First-principles data

- chalcopyrite SnMgP2: r2SCAN's bands fitted to HSE06's (with spin-orbit coupling) band gap of the bands used, in HSE06 with spin-orbit coupling 2.12 eV
- 1T-tin diselenide, temperature: 900, bands: hse06, carriers: holes, doping: 19: r2SCAN's bands fitted to HSE06's (with spin-orbit coupling) band gap of the bands used, in HSE06 with spin-orbit coupling 1.07 eV
- Ga2GeTe2 [R3m], temperature: 600, bands: hse06, carriers: electrons, doping: 19: r2SCAN's bands fitted to HSE06's (with spin-orbit coupling) band gap of the bands used, in HSE06 with spin-orbit coupling 0.58 eV
- Ta2Au3Cu3Te8 [R3m], temperature: 900, bands: hse06, carriers: electrons, doping: 19: r2SCAN's bands fitted to HSE06's (with spin-orbit coupling) band gap of the bands used, in HSE06 with spin-orbit coupling 1.54 eV
- NbTe3Br [C2/c], temperature: 600, bands: hse06, carriers: electrons, doping: 19: r2SCAN's bands fitted to HSE06's (with spin-orbit coupling) band gap of the bands used, in HSE06 with spin-orbit coupling 1.07 eV